First-principles data

## CdHgSTe (space group Pmm2)
r2SCAN meta-GGA results
longest distance from Cd to its first shell of neighbours: 2.814 Å